Ca<sub>2</sub>O<sub>8</sub>Sn<sub>3</sub> (C2/m), uniaxial [010] strain of +2%, laterally clamped by DFT (r2SCAN) -> lowest Γ-point phonon frequency excluding acoustic modes (imaginary reported as negative) 121.0 1/cm, direction-averaged optical dielectric constant 3.463, directionally averaged long-wavelength refractive index 1.861
HfSi<sub>2</sub>Ta<sub>3</sub> (Fmm2), (001) slab by DFT (r2SCAN) -> surface energy per unit area 2.97 J m-2